| Formula | Symmetry | System | Method | Binding energy E$_{b}$ of one inserted He atom [eV] | Change in cell volume induced by one extra helium atom [Å3] | ΔM$_{tot}$ of the cell on adding one He atom [Bohr magnetons] |
|---|---|---|---|---|---|---|
| ZrRh3Ge2 | P63/mmc | interstitial He | r2SCAN | -2.79 | 6.0 | 0.00 |